Computed values

Crystal, Space group, Theory, Result
Zr2Fe2Ga, "P4/mbm, #127", r²SCAN, real part of the dielectric constant at a wavelength of 633 nm 1.7; imaginary relative permittivity (2nk) at 633 nm 23
LaCuSiN, "P4/nmm, #129", r²SCAN, plasma frequency ωp 4.35 eV; Fermi velocity vF (rms) 7.21 ×10⁵ m/s; ρ0 × λ 20.6 ×10⁻¹⁶ Ω m²; minimum unscreened plasma frequency 2.33 eV; max. plasma freq. 5.07 eV; resistivity–mean free path product along the best axis 16.2 ×10⁻¹⁶ Ω m²